VS (space group P63/mmc) / r2SCAN meta-GGA / unit cell volume: 62.68 Å³ / number of atoms in the cell: 4 / volume per atom: 15.67 Å³
Zr3Ti2NbN6 (space group C2/m) / r2SCAN meta-GGA / unit cell volume (24 atoms): 265.6 Å³ / volume per atom: 11.07 Å³
orthorhombic Hf2Co2Zn intermetallic (space group Immm, #71) / r2SCAN meta-GGA / unit cell volume: 151.5 Å³ / number of atoms in the cell: 10 / volume per atom: 15.15 Å³
monoclinic KBa3SbTe2 (space group Cc, #9) / r²SCAN+rVV10 / unit cell volume (Z = 4): 1130 Å³ / volume per atom: 40.37 Å³
monoclinic Re3S4Br (space group P21/c, #14) / r2SCAN meta-GGA / unit cell volume: 766.7 Å³ / number of formula units Z: 4 / volume per atom: 23.96 Å³
wurtzite HgTe / MACE-MPA-0 (machine-learned potential) / unit cell volume (4 atoms): 148.3 Å³ / volume per atom: 37.09 Å³
KNaGeF6 (space group F-43m) / DFT (PBE) / unit cell volume: 570.0 Å³ / number of formula units Z: 4
Ba2TiSnO6 (space group P4mm) / MACE-MPA-0 (machine-learned potential) / unit cell volume (10 atoms): 140.2 Å³ / volume per atom: 14.02 Å³
tetragonal CrNi intermetallic (space group P4/mmm, #123) / HISS / unit cell volume: 20.96 Å³ / number of atoms in the cell: 2
Zr2NbC3 (space group Immm) / PET-MAD-S 1.6 (machine-learned potential) / unit cell volume: 148.5 Å³ / number of atoms in the cell: 12 / volume per atom: 12.37 Å³
tetragonal Cu5NiSn2 intermetallic (space group I4/mmm, #139) / r2SCAN meta-GGA / unit cell volume (16 atoms): 219.3 Å³
Rb2KVH6 (space group Fm-3m) / r2SCAN meta-GGA / unit cell volume: 676.8 Å³ / number of formula units Z: 4 / volume per atom: 16.92 Å³
tetragonal Ta2Ru3IrAl2 intermetallic (space group P4mm, #99) / MACE-MPA-0 (machine-learned potential) / unit cell volume (Z = 1): 119.0 Å³ / volume per atom: 14.88 Å³
orthorhombic TiNbAl4 intermetallic (space group Amm2, #38) / DFT (PBE) / unit cell volume: 196.3 Å³ / number of formula units Z: 2 / volume per atom: 16.36 Å³
orthorhombic La2TeS2 (space group Fddd, #70) / PET-OMat-S+D3(BJ) (machine-learned potential) / unit cell volume (80 atoms): 2691 Å³
trigonal Sn2S3Se (space group P3m1, #156) / PBE+D3(BJ) / unit cell volume (6 atoms): 133.8 Å³ / volume per atom: 22.31 Å³
trigonal zinc zirconium chloride ZnZrCl6 (space group P-31c, #163) / r²SCAN+rVV10 / unit cell volume: 397.0 Å³ / number of atoms in the cell: 16
cubic barium palladium silicide BaPdSi (space group P213, #198) / DFT (PBEsol) / unit cell volume: 293.5 Å³ / number of atoms in the cell: 12 / volume per atom: 24.46 Å³
Li10MgSn6F36 (space group P312) / r²SCAN+rVV10 / unit cell volume (53 atoms): 841.6 Å³
orthorhombic Na2CuBi intermetallic (space group Cmcm, #63) / HSE06 hybrid DFT / unit cell volume (Z = 4): 417.8 Å³
GdMnO3 (space group Pnma) / r²SCANh / unit cell volume: 231.0 Å³ / number of atoms in the cell: 20
hexagonal magnesium indium nitride Mg2InN (space group P63/mmc, #194) / HSE06 hybrid DFT / unit cell volume (Z = 2): 136.9 Å³
CsMg4SbBi2 (space group P4/mmm) / SevenNet-l3i5 (machine-learned potential) / unit cell volume: 265.9 Å³ / number of atoms in the cell: 8
hexagonal La2O2S / CHGNet 0.3.0 (machine-learned potential) / unit cell volume: 99.40 Å³ / number of formula units Z: 1 / volume per atom: 19.88 Å³
monoclinic B4C (space group Cm, #8) / r²SCAN+rVV10 / unit cell volume: 216.0 Å³ / number of formula units Z: 6
monoclinic TeCl (space group C2/m, #12) / r²SCAN+D4 / unit cell volume: 479.8 Å³ / number of formula units Z: 8
hexagonal PtZn2Ga intermetallic (space group P63/mmc, #194) / BLYP / unit cell volume: 139.1 Å³ / number of formula units Z: 2
tetragonal lead aluminum tantalum oxide Pb2AlTaO6 (space group P4/mmm, #123) / MACE-MPA-0 (machine-learned potential) / unit cell volume: 127.1 Å³ / number of formula units Z: 1
cubic Pd7Hg intermetallic (space group Fm-3m, #225) / r2SCAN meta-GGA / unit cell volume: 496.3 Å³ / number of atoms in the cell: 32
cubic hafnium zirconium nitride HfZr3N4 (space group Pm-3m, #221) / SevenNet-0 (machine-learned potential) / unit cell volume: 97.21 Å³ / number of atoms in the cell: 8
B33 HfNi (space group Cmcm) / DFT (PBEsol) / unit cell volume (Z = 4): 125.0 Å³
orthorhombic Zn2NI (space group Pnma, #62) / r²SCAN+rVV10 / unit cell volume: 312.0 Å³ / number of atoms in the cell: 16